Computed values

- Y3Cu2CmO8 (space group P4mm, No. 99): r2SCAN+U Y 4d orbital occupancy per atom 1.2, Y 4d-band center vs. VBM (occupied states) -3.50 eV, Cu 3d orbital occupancy per atom 9.2, Cu 3d-band center vs. VBM (occupied states) -4.74 eV, number of electrons in occupied 6d states per curium atom 1.2, center of gravity of occupied Cm 6d states relative to the valence band edge Ev -3.61 eV
- AgScY (space group I4mm, No. 107): DFT (r2SCAN) magnetization 0.24 T, spin polarization P at the Fermi energy 20 %